Calculated properties

We ran HSE06+D3 on Br2PdTe (space group P-1) and found that its total magnetic moment is 0.00 μB/formula unit.

When C2Hf3Tl (space group P6_3/mmc) is calculated with PBEsol, the total magnetic moment is 0.00 μB/formula unit.

We ran r2SCAN on GdPt2In (space group P63/mmc) (remark: the magnetic order is undecided) and found that its total magnetic moment is 7.21 μB/formula unit.

We ran r2SCAN on CoC4N2H4Br2 (space group Cmmm) (remark: another spin order may be lower) and found that its total magnetic moment is 3.00 μB/formula unit.

We ran r2SCAN on B5Ru2W (space group P3m1) and found that its total magnetic moment is 0.00 μB/formula unit.

When C3O6ScTi6 (space group P-31m) is calculated with r2SCAN, the total magnetic moment is 0.00 μB/formula unit.

We ran HSE06 on Er2BiN2 (space group I4/mmm) (remark: another spin order may be lower) and found that its total magnetic moment is 6.24 μB/formula unit.

We ran r2SCAN on Ce2FeSb4 (space group P-4m2) and found that its total magnetic moment is 0.00 μB/formula unit.